Computed values

Compound; Space group; Functional; Remark; Result; measured
NbV2Rh3; P4/mmm; DFT (r2SCAN); -; "energy above hull 43 meV/atom; cohesive energy 5.78 eV/atom; states at Fermi level 0.73 per eV per atom; unenhanced Sommerfeld coefficient 10.32 mJ/(mol K²); density 9.76 g/cm³"; -
CuAg₂BaF₈; I-4; DFT (r2SCAN); -; "energy above hull 93 meV/atom; cohesive energy 3.65 eV/atom; states at Fermi level 0.14 per eV per atom; unenhanced Sommerfeld coefficient 3.8 mJ/(mol K²); density 5.64 g/cm³"; -
V3B4; Immm; DFT (r2SCAN); -; "energy above hull 6 meV/atom; cohesive energy 6.42 eV/atom; states at Fermi level 0.38 per eV per atom; unenhanced Sommerfeld coefficient 6.23 mJ/(mol K²); density 5.51 g/cm³"; density 5.5 g/cm³ (specific gravity)
V₆ZrP₄; P-6m2; DFT (r2SCAN); -; "energy above hull 48 meV/atom; cohesive energy 5.25 eV/atom; states at Fermi level 0.52 per eV per atom; unenhanced Sommerfeld coefficient 13.4 mJ/(mol K²); density 5.77 g/cm³"; -
In₄CoLa; Pmma; DFT (r2SCAN); -; "energy above hull 75 meV/atom; cohesive energy 3.37 eV/atom; states at Fermi level 0.29 per eV per atom; unenhanced Sommerfeld coefficient 4.14 mJ/(mol K²); density 7.98 g/cm³"; -
Ga₂TaZr₃N₂; P3m1; PBEsol+DMFT at 600 K with a fixed double counting; -; "magnetic ions' share of the states at the poorer edge of the gap by DMFT, taken as 0 if there is no gap or a wide band sets it 0.00 %; electronic heat capacity coefficient by DMFT 8.40 mJ/(mol K²)"; -
amorphous Si61Bi39 oxide; -; r2SCAN+rVV10; a learned potential made the glass; "vibrational entropy at 300 K 2.36 k_B per atom; zero-point energy 85.1 meV/atom"; -
Pt₈RuFe₂; C2/m; DFT (r2SCAN); -; "energy above hull 68 meV/atom; cohesive energy 5.71 eV/atom; states at Fermi level 0.79 per eV per atom; unenhanced Sommerfeld coefficient 20.6 mJ/(mol K²); density 18.08 g/cm³; formation energy with spin-orbit coupling -0.148 eV/atom"; -